1. AuZn2Bi (space group #11): r²SCAN+rVV10 unit-cell volume (80 atoms) 1632 Å³
2. ZrAs (space group #160): MACE-MPA-0 (machine-learned potential) unit-cell volume (hexagonal axes) 245.2 Å³, number of atoms in the cell 12, volume per atom 20.43 Å³
3. SiGe (space group R-3m): PET-OMat-S (machine-learned potential) unit-cell volume (hexagonal axes) 528.1 Å³, number of formula units Z 12
4. NiPd2O5 (space group #2): r²SCAN+U unit-cell volume 348.2 Å³, number of formula units Z 4, volume per atom 10.88 Å³
5. RuO(PO4) (space group #15): DFT (r2SCAN) unit-cell volume (28 atoms) 338.0 Å³, volume per atom 12.07 Å³
6. Si2CGe (space group #115): GFN1-xTB (tight binding) unit-cell volume 65.23 Å³, number of atoms in the cell 4
7. Si5Ge6C (space group #6): DFT-PBEsol unit-cell volume (12 atoms) 234.6 Å³
8. Zr2NbC2 (space group C2/m): DFT (r2SCAN) unit-cell volume 297.0 Å³, number of formula units Z 4
9. YIO4 (space group #13): hybrid DFT (HSE06) unit-cell volume (12 atoms) 158.6 Å³, volume per atom 13.22 Å³
10. Zn2InFeO5 (space group P63/mmc): PBE+U unit-cell volume (18 atoms) 224.1 Å³, volume per atom 12.45 Å³
11. AgCu6In5 (space group #156): DFT-PBEsol unit-cell volume 207.1 Å³, number of formula units Z 1, volume per atom 17.26 Å³
12. SrGa3Al4 (space group #123): DFT (r2SCAN) unit-cell volume 161.2 Å³, number of formula units Z 1
13. BaCu2TiS4 (space group P2): r²SCAN+rVV10 unit-cell volume 187.4 Å³, number of atoms in the cell 8
14. Ir4CuAl3 (space group #47): DFT (r2SCAN) unit-cell volume (Z = 1) 106.0 Å³
15. SnReS4 (space group #74): MACE-MPA-0 (machine-learned potential) unit-cell volume 523.7 Å³, number of atoms in the cell 24
16. ordered GaTe0.5Se0.5 (space group #187): rVV10 unit-cell volume (8 atoms) 228.1 Å³